First-principles data

Ag1 Co4 Ta3 (P3m1) was studied in PET-OMat-S (machine-learned potential), where its unit-cell volume equals 118.0 Å³ and its number of atoms in the cell equals 8.
C2 Ge1 Pb3 (P3m1) was studied in DFT (LDA), where its cell volume V equals 125.2 Å³ and its number of atoms in the cell equals 6.